Computed values

r2SCAN+rVV10 run on rhombohedral CsGeBr3 in R3m, rhombohedral finished: energy spacing of the two uppermost valence bands = 2.15 eV
ensemble Monte Carlo (on r2SCAN's valleys corrected by HSE06) run on Zn3SeS2 in Imm2, orthorhombic finished: transient electron drift velocity averaged over the initial 50 nm at 100 kV/cm = 2.51 10⁷ cm/s, electron drift velocity vd at E = 100 kV/cm = 1.29 10⁷ cm/s
r²SCAN run on Co2RuGa4 in I4/mmm finished: worst-axis ρ0λ = 22.5 ×10⁻¹⁶ Ω m², spin polarization P of the electric current = -11 %
r²SCAN run on K2Cu2US4 in C2/m, monoclinic finished: magnitude of ms(U) with SOC = 1.81 μB
r²SCAN run on Pd4SnSe8 in F-43m, cubic finished: electric field gradient (EFG) Vzz at tin nuclei = 0.00 ×10²¹ V/m²
HSE run on LaScPt2Ga2 in P-3m1 finished: density of states within about 0.2 eV of the Fermi energy = 0.486 states/eV per atom
r²SCAN run on Zr4Ni2N in Fd-3m, cubic finished: Im ε_inter at ħω = 0.5 eV = 62, Im ε_inter at ħω = 0.75 eV = 47, Im ε_inter at ħω = 1 eV = 34, Im ε_inter at ħω = 1.25 eV = 27, Im ε_inter at ħω = 1.5 eV = 22, Im ε_inter at ħω = 2 eV = 17
GGA-PBEsol run on Li4MoO5 in P-1, triclinic, point defect P_O (site 2 of 5), 1 in every 20 substituted finished: substitution energy E_sub = 6.87 eV